tetragonal LiMnO2 (I41/amd) was studied in r2SCAN+U, where its magnetic moment equals 0.00 μB/atom.

Within r2SCAN meta-GGA, Pd$_2$PtCu (Cmcm) is found to have a magnetic moment of 0.16 μB/atom.

cubic HfO$_2$ was studied in r2SCAN+rVV10, where its magnetic moment equals 0.00 μB/atom.

TiRuO$_4$ (Cmmm) was studied in r2SCAN meta-GGA, where its magnetic moment equals 0.00 μB/atom.

The (100) facet of CoPdNi$_2$ (I$\bar{4}$m2) (3.6 Å film) was studied in DFT (PBEsol), where its magnetic moment equals 0.96 μB/atom.

Within rMS-RPBEl, CuSiO3 (Pmma) (+3% uniaxial strain along [010]) (remark: not the ground state) is found to have a magnetic moment of 0.20 μB/atom.

Within r2SCAN meta-GGA, V$_2$Fe$_5$ (I4/mmm) is found to have a magnetic moment of 0.00 μB/atom.

Within r2SCAN meta-GGA, RuK₆F₁₂ (R3̄, no. 148) is found to have a magnetic moment of 0.21 μB/atom.

Within r2SCAN meta-GGA, Ag2MgSiSe2S2 (C2) is found to have a magnetic moment of 0.00 μB/atom.

Ca$_2$Ga$_2$Se$_2$S$_3$ (P$\bar{3}$m1) was studied in HSE06+D3, where its magnetic moment equals 0.00 μB/atom.

Within r2SCAN+rVV10, Li$_2$IrTeSe$_5$ (P2$_1$/c) is found to have a magnetic moment of 0.00 μB/atom.

CrMnGe (P6$_3$/mmc) was studied in DFT-LDA (remark: doubtful), where its magnetic moment equals 0.11 μB/atom.

Within r2SCAN+rVV10, Rb5C6 (C2221) is found to have a magnetic moment of 0.00 μB/atom.

Within r2SCAN meta-GGA, CuPO$_4$ (Pnma) is found to have a magnetic moment of 0.00 μB/atom.

Experimentally, Ni2MnSn (Fm-3m) has a saturation moment per atom of 1.02 μB. Heusler Ni$_2$MnSn (Fm$\bar{3}$m) was studied in B3LYP, where its magnetic moment equals 1.08 μB/atom.

Within r2SCAN+rVV10, KTlNpCl$_6$ (P$\bar{3}$1c) is found to have a magnetic moment of 0.33 μB/atom.